crystal  space group  method  remark  net magnetic moment [μB per formula unit]
NaTe2  I4/mcm, no. 140  r²SCAN  -  0.00
Sr2BC2N2(CN)  P21/m  r²SCAN  -  0.00
NiMo17N36  R3m, no. 160  r²SCANh  the magnetic order is undecided  4.00
rhodochrosite (MnCO3)  R-3c  r²SCAN+rVV10  -  0.00
CeIr2Ge2  P4/nmm, no. 129  r²SCAN  -  0.82
ZrFe6Si6  P6/mmm, no. 191  r²SCAN  not the ground state  12.40
TlHg3O2F3  C2, no. 5  r²SCAN+rVV10  -  0.00
Pt2Co  I4/mmm, no. 139  TASK  -  2.93
Zr8SbSi7O32  I-4, no. 82  PBE0  the magnetic order is undecided  1.00
Pb2CuWO6  C2/m, no. 12  PBEsol  another spin order may be lower  0.95
Pd3Zn5  P4/mmm, no. 123  PBEsol  -  0.00
Li4WO5  Cc  r²SCAN+U  -  0.00
CaSO4  I41/a  r²SCAN  -  0.00
Ca3Al2P4  C2/c, no. 15  r²SCAN+rVV10  -  0.00
Co3NiAl2  Cm, no. 8  TM  another spin order may be lower  3.26
Sr2CrVN5  Cc, no. 9  r²SCAN  -  0.00